First-principles data

| Compound | Symmetry | Method | Result |
|---|---|---|---|
| PbMo6O12 | R-3 | r²SCAN | cell volume (hexagonal axes, Z = 3) 731.9 Å³; volume per atom 12.84 Å³ |
| Fe₁₀OF₁₉ | Amm2, No. 38 | r2SCAN+U | cell volume 724.8 Å³; number of formula units Z 2 |
| La₂Th₂Pu | R3̄m, No. 166 | r2SCAN+rVV10 | cell volume (hexagonal axes, 15 atoms) 485.7 Å³; volume per atom 32.38 Å³ |
| Ba₄GeP | P4/mmm, No. 123 | r²SCAN | cell volume 242.1 Å³; number of formula units Z 1 |